Computed values

compound & space group & functional & result \\
\hline
rhombohedral Zn3Al4Ga & R-3m & r²SCAN & unit cell volume (hexagonal axes) 373.1 Å³; number of formula units Z 3 \\
Hf3Ti3C4 & P3m1 & WC & volume of the conventional unit cell 136.8 Å³; number of atoms in the cell 10 \\
EuZnSi2 & I41/amd & PBE+U & conventional cell volume (32 atoms) 633.6 Å³; volume per atom 19.80 Å³ \\
TiS2 & P-3m1 & PBE+D3(BJ) & unit cell volume 53.74 Å³; number of formula units Z 1 \\
orthorhombic ScCoGa & Pnma & r²SCAN & conventional cell volume (12 atoms) 185.0 Å³ \\
In2AlSe4 & P-421m & MS-PBEl & unit cell volume 421.1 Å³; number of formula units Z 2 \\
cubic OsGe & P2_13 & GGA-PBE & volume of the unit cell 121.2 Å³; number of atoms in the cell 8; volume per atom 15.15 Å³ \\
rhombohedral CdHg6S7 & R3m & HSE & cell volume V (hexagonal axes) 1087 Å³; number of atoms in the cell 42; volume per atom 25.89 Å³ \\
trigonal Al4N3P & P3m1 & PBE+D3 & cell volume V (8 atoms) 100.7 Å³ \\
hexagonal MoPt3Ni3 & P6_3/m & GGA-PBEsol & cell volume 183.6 Å³; number of formula units Z 2 \\
orthorhombic LuSBr & Pmmn & r²SCAN & volume of the conventional unit cell (Z = 2) 176.0 Å³; volume per atom 29.34 Å³ \\
tetragonal LaRh2SiP & I4mm & SOGGA & unit cell volume 163.5 Å³; number of formula units Z 2 \\